Crystal, Space group, Method, Reflectivity at 450 nm [%], Reflectivity at 550 nm [%], Reflectivity at 633 nm [%], Reflectivity at 650 nm [%]
orthorhombic La4Au2O, Cmce, r²SCAN, 47, 56, 58, 58
CoPt2Te6, P-31m, r2SCAN+rVV10, 58, 58, 57, 57
hexagonal Sc3Mg3Pt2Au, P-62m, r²SCAN, 55, 63, 65, 64
Mn2WAl, Fm-3m, r²SCAN, 49, 45, 48, 48
Sc5HfPd6, Immm, r²SCAN, 20, 39, 58, 61
orthorhombic TiVCo, Amm2, r²SCAN, 57, 59, 60, 61
BaLa2NbN4, Cmcm, r²SCAN, 25, 19, 13, 12
MoTe2, C2/m, r2SCAN+rVV10, 44, 43, 40, 40
rhombohedral Y8Te4SeS3, R-3m, r2SCAN+rVV10, 27, 41, 47, 47
BaTiRhP2, I-4m2, r²SCAN, 38, 42, 32, 32
TiFeCuAl, F-43m, r²SCAN, 48, 46, 47, 48
La5S7, C2/m, r2SCAN+rVV10, 21, 19, 17, 16
tetragonal La5Cu4P4O4Cl2, I4/mmm, r²SCAN, 37, 36, 28, 28
tetragonal La3CoBi, I4/mcm, r2SCAN+rVV10, 47, 45, 41, 41
tetragonal Pt9Zn2Ga, P4/mmm, r²SCAN, 63, 66, 57, 56
monoclinic Ca3Au2Al4, C2/m, r²SCAN, 56, 60, 63, 63
orthorhombic HfTaNi4, Imma, r²SCAN, 53, 44, 42, 42
Sr2InSnN, P21/m, r2SCAN+rVV10, 46, 44, 40, 40
tetragonal Sr2AgZn3Sn4, P-4m2, r²SCAN, 56, 51, 51, 50
hexagonal V4InGeN2, P-6m2, r²SCAN, 46, 48, 49, 50
orthorhombic In12Ga3Sn, Pmmm, r²SCAN, 89, 89, 89, 89
full-Heusler Ni2TiIn, -, r²SCAN, 55, 47, 52, 52
orthorhombic LaRhCu4, Cmmm, r²SCAN, 59, 65, 65, 65
Ta2PtSe2S4, C2/m, r2SCAN+rVV10, 34, 32, 30, 30